Simulation summary

According to r2SCAN+rVV10, from the optical spectrum, Cd<sub>2</sub>Na (P6/mmm) has a Drude plasma energy ħω_p of 7.09 eV. According to r2SCAN, from the optical spectrum, Sc<sub>4</sub>Lu<sub>2</sub>SiS<sub>5</sub> (Cm) has a Drude plasma energy ħω_p of 4.66 eV.